First-principles data

Within r2SCAN meta-GGA, T2-Al$_2$MgC$_2$ (P$\bar{3}$m1) (at 300 K) is found to have a median mean free path (MFP) of heat-conducting phonons of 29 nm, a median v$_g$ of heat-carrying phonons of 6.1 km s⁻¹ and a median heat-carrier lifetime of 4.7 ps.